Formula  Space group  System  Method  Harmonic heat capacity at 298 K by r2SCAN [J/(mol K)]
CuSn2As3  No. 9  -  r2SCAN, harmonic, at constant volume  142.2
B6AsP5  C222  -  r2SCAN, harmonic, at constant volume  179
beta-Ge3N4  -  -  r2SCAN, harmonic, at constant volume  114.1
CaMg3Si4O12  No. 5  -  r2SCAN, harmonic, at constant volume  326
ScHf3Zr2CuTe2  No. 38  element: Te  r2SCAN+rVV10, harmonic, at constant volume  214.2
marcasite-type RuAs2  No. 58  -  r2SCAN, harmonic, at constant volume  68.4
Lu3HfN4  No. 221  -  r2SCAN, harmonic, at constant volume  161.6
Hf2(CN2)N2  No. 164  -  r2SCAN, harmonic, at constant volume  119.0
Heusler Pd2HfAl  No. 225  -  r2SCAN, harmonic, at constant volume  95.6
BaSnS3  Pnma  -  r2SCAN+rVV10, harmonic, at constant volume  116.0
Sc2PdSi3  No. 194  -  r2SCAN, harmonic, at constant volume  132.0
InSb4Te7  No. 164  -  r2SCAN+rVV10, harmonic, at constant volume  294